| compound | symmetry | functional | bulk modulus [GPa] |
|---|---|---|---|
| Zn2PdO3 | Immm | r2SCAN+rVV10 | 136 |
| MgYCuAs2 | P3m1 | DFT (PBEsol) | 76 |
| SrAgGa2Al | I-4m2 | DFT (r2SCAN) | 64 |
| LiNbO3-type FeScO3 | - | r2SCAN+U | 195 |